crystal & space group & system & functional & remark & energy barrier for CH$_4$ dissociation from the molecularly adsorbed state (r²SCAN) [eV] & E$_a$(CH$_4$(g) dissociative adsorption, r2SCAN) [eV] & r2SCAN TS energy for CH$_4$ dissociation relative to the gas-phase molecule and clean surface [eV] \\
\hline
MgNiGe & Pnma & (101) surface & r2SCAN meta-GGA & on (101), C next to Mg, H to Mg and Ni & 1.25 & 1.168 & 1.17 \\